| crystal | space group | functional | mean plasma frequency [eV] |
|---|---|---|---|
| Sc3TiN4 | Cmmm, orthorhombic | r2SCAN, from the Fermi surface | 4.77 |
| TlBa2PbO6 | C2/m, monoclinic | r2SCAN+rVV10, from the Fermi surface | 2.73 |
| T2-Nb5SiB2 | - | r2SCAN, from the Fermi surface | 3.12 |